First-principles data

cubic RhV7 in #229 | PBEsol+SOC | density of states N(E) averaged over approximately EF ± 0.2 eV 1.249 states/eV per atom
hexagonal AgGa3Ge2Y3 in #189 | DFT (r2SCAN) | unscreened plasma frequency 3.51 eV | rms Fermi velocity ⟨v_F²⟩^(1/2) 5.11 ×10⁵ m/s | ρλ 21.7 ×10⁻¹⁶ Ω m² | minimum unscreened plasma frequency 3.31 eV | largest intraband plasma frequency 3.60 eV | best-axis ρλ 20.4 ×10⁻¹⁶ Ω m²
Ag2Cr3NbS8 in P1 | DFT (r2SCAN) | first-neighbor distance r(Nb–S) 2.33 Å | first-neighbor distance r(Ag–S) 2.37 Å | first-neighbor distance r(Cr–S) 2.37 Å
rhombohedral Ga3Ho in #166 | DFT (r2SCAN) | unscreened plasma frequency 4.15 eV | rms Fermi velocity ⟨v_F²⟩^(1/2) 6.47 ×10⁵ m/s | ρλ 20.5 ×10⁻¹⁶ Ω m² | minimum unscreened plasma frequency 3.84 eV | largest intraband plasma frequency 4.72 eV | best-axis ρλ 17.2 ×10⁻¹⁶ Ω m²